First-principles data

crystal	symmetry	case	method	remark	result
tetragonal HfTi$_{4}$Bi$_{4}$	#87	(310) surface, outermost layer Bi, subsurface Ti, Bi and Ti	r2SCAN meta-GGA	-	out-of-plane displacement of outer bismuth atoms (positive away from the slab centre) -0.02 Å
orthorhombic ZrMoGe	#62	(210) surface, outermost layer Ge, subsurface Zr	r2SCAN meta-GGA	-	out-of-plane displacement of outer germanium atoms (positive away from the slab centre) 0.08 Å
orthorhombic CsCu$_{5}$Se$_{3}$	#51	(001) surface, outermost layer Cs, subsurface 2 Se	r2SCAN meta-GGA	The ionisation energy lies outside the usual range, so it may be wrong	out-of-plane displacement of outer cesium atoms (positive away from the slab centre) -0.48 Å
CeRu2Si2	I4/mmm, no. 139	(103) face, Ru-terminated, with Si beneath	r2SCAN meta-GGA	-	out-of-plane displacement of outer ruthenium atoms (positive away from the slab centre) -0.16 Å
rhombohedral Sr$_{6}$CaZr(BO$_{3}$)$_{6}$	#148	(11$\bar{2}$0) surface, outermost layer O, subsurface half a plane of Sr and Sr	r2SCAN meta-GGA	-	out-of-plane displacement of outer oxygen atoms (positive away from the slab centre) -0.05 Å
Co2N	Pnnm	(010) surface, ending in half a plane of N over Co	r2SCAN meta-GGA	-	out-of-plane displacement of outer nitrogen atoms (positive away from the slab centre) -0.17 Å
monoclinic SbSe$_{2}$	#12	(010) surface, outermost layer SbSe$_{2}$, subsurface SbSe$_{2}$	r²SCAN+rVV10	-	out-of-plane displacement of outer antimony atoms (positive away from the slab centre) -0.27 Å
monoclinic BiCuO$_{2}$	#12	(111) surface, outermost layer O, subsurface O and Bi$_{2}$Cu$_{2}$	r2SCAN meta-GGA	-	out-of-plane displacement of outer oxygen atoms (positive away from the slab centre) -0.93 Å
hexagonal CaNi$_{2}$Si	#194	(10$\bar{1}$0) surface, outermost layer half a plane of Si, subsurface CaNi$_{2}$	r2SCAN meta-GGA	-	out-of-plane displacement of outer silicon atoms (positive away from the slab centre) -0.26 Å
MgMnGe	P4/nmm	(101) surface, ending in Mg over Mn	r2SCAN meta-GGA	-	out-of-plane displacement of outer magnesium atoms (positive away from the slab centre) -0.45 Å
tetragonal Nb$_{5}$GaSb$_{2}$	#140	(101) surface, outermost layer Nb, subsurface Sb	r2SCAN meta-GGA	-	out-of-plane displacement of outer niobium atoms (positive away from the slab centre) -0.46 Å
cubic PuB$_{6}$	#221	(111) surface, outermost layer 3 B, subsurface Pu	r2SCAN meta-GGA	-	out-of-plane displacement of outer boron atoms (positive away from the slab centre) -0.14 Å
fluorite ThO$_{2}$	-	(331) surface, outermost layer O, subsurface Th	r2SCAN meta-GGA	-	out-of-plane displacement of outer oxygen atoms (positive away from the slab centre) -0.07 Å
cubic HoPt$_{2}$	#227	(110) surface, outermost layer half a plane of Pt, subsurface HoPt	r2SCAN meta-GGA	-	out-of-plane displacement of outer platinum atoms (positive away from the slab centre) -0.21 Å
hexagonal La$_{3}$CuSnS$_{7}$	#173	(11$\bar{2}$0) surface, outermost layer La, subsurface La and 2 S	r2SCAN meta-GGA	-	out-of-plane displacement of outer lanthanum atoms (positive away from the slab centre) -0.39 Å
CsAu3Se2	P-3m1	(0001) surface, ending in half a plane of Cs over Se	r²SCAN+rVV10	-	out-of-plane displacement of outer cesium atoms (positive away from the slab centre) -0.42 Å